Cd2OS (I-42d) by DFT-HSE06 -> net moment 0.00 μB/formula unit